DFT results

Crystal  Space group  Case  Method  Result
Ir<sub>2</sub>Co<sub>3</sub>Si<sub>5</sub>  C2/m, No. 12  uniaxially strained by -0.8% along [100]  PBEsol+DMFT  Sommerfeld coefficient γ 16.02 mJ/(mol K²)
RhBiLi<sub>4</sub>O<sub>6</sub>  C2, No. 5  -  r²SCAN  entropy of lattice vibrations at 50 K 12 J/(mol K); entropy of lattice vibrations at 100 K 47 J/(mol K); entropy of lattice vibrations at 200 K 139 J/(mol K); entropy of lattice vibrations at 298 K 224 J/(mol K); entropy of lattice vibrations at 600 K 408 J/(mol K); entropy of lattice vibrations at 1000 K 554 J/(mol K)
CaSrTe<sub>4</sub>  P4/nbm, No. 125  -  r²SCAN+rVV10  entropy of lattice vibrations at 50 K 48.6 J/(mol K); entropy of lattice vibrations at 100 K 119.4 J/(mol K); entropy of lattice vibrations at 200 K 212.4 J/(mol K); entropy of lattice vibrations at 298 K 270.0 J/(mol K); entropy of lattice vibrations at 600 K 373.2 J/(mol K); entropy of lattice vibrations at 1000 K 449.4 J/(mol K)
MoTa<sub>3</sub>  Cmcm, No. 63  -  PBEsol+DMFT  Sommerfeld coefficient γ 9.128 mJ/(mol K²)
IrAlPtO<sub>6</sub>  P-31c, No. 163  -  r²SCAN  convex hull distance ΔE<sub>hull</sub> 84 meV atom⁻¹; cohesive energy per atom 5.09 eV/atom; DOS(E<sub>F</sub>) 0.33 per eV per atom; unrenormalized Sommerfeld coefficient γ<sub>0</sub> 7.11 mJ/(mol K²); theoretical density 9.48 g cm⁻³; ΔE<sub>f</sub> with SOC -1.404 eV/atom
Nb<sub>4</sub>MnTe<sub>8</sub>  P6<sub>3</sub>/mmc, No. 194  -  r²SCAN+rVV10  convex hull distance ΔE<sub>hull</sub> 0.0 meV atom⁻¹; cohesive energy per atom 4.46 eV/atom; DOS(E<sub>F</sub>) 0.28 per eV per atom; unrenormalized Sommerfeld coefficient γ<sub>0</sub> 8.6 mJ/(mol K²); theoretical density 7.21 g cm⁻³; ΔE<sub>f</sub> with SOC -0.563 eV/atom
ZnRuCoMn  F-43m, No. 216  -  r²SCAN  convex hull distance ΔE<sub>hull</sub> 137 meV atom⁻¹; cohesive energy per atom 3.95 eV/atom; DOS(E<sub>F</sub>) 0.82 per eV per atom; unrenormalized Sommerfeld coefficient γ<sub>0</sub> 7.68 mJ/(mol K²); theoretical density 9.22 g cm⁻³
SrTl2P2  P63/mmc  -  GGA-PBEsol  standard entropy at 298.15 K 201.45 J/(mol K)
ReTiSe<sub>4</sub>  P2/m, No. 10  -  PBEsol+DMFT  Sommerfeld coefficient γ 8.670 mJ/(mol K²)
PdNi<sub>3</sub>TiZr<sub>2</sub>As<sub>4</sub>  Pm, No. 6  -  r²SCAN  convex hull distance ΔE<sub>hull</sub> 55 meV atom⁻¹; cohesive energy per atom 4.95 eV/atom; DOS(E<sub>F</sub>) 0.21 per eV per atom; unrenormalized Sommerfeld coefficient γ<sub>0</sub> 5.3 mJ/(mol K²); theoretical density 7.59 g cm⁻³
Pt<sub>2</sub>NiCo<sub>5</sub>  Pbam, No. 55  -  r²SCAN  convex hull distance ΔE<sub>hull</sub> 36 meV atom⁻¹; cohesive energy per atom 5.04 eV/atom; DOS(E<sub>F</sub>) 0.86 per eV per atom; unrenormalized Sommerfeld coefficient γ<sub>0</sub> 16.24 mJ/(mol K²); theoretical density 12.77 g cm⁻³; ΔE<sub>f</sub> with SOC -0.077 eV/atom
TlK<sub>3</sub>Te<sub>4</sub>  Immm, No. 71  -  r²SCAN+rVV10  convex hull distance ΔE<sub>hull</sub> 103 meV atom⁻¹; cohesive energy per atom 2.63 eV/atom; DOS(E<sub>F</sub>) 0.10 per eV per atom; unrenormalized Sommerfeld coefficient γ<sub>0</sub> 1.76 mJ/(mol K²); theoretical density 4.13 g cm⁻³; ΔE<sub>f</sub> with SOC -0.726 eV/atom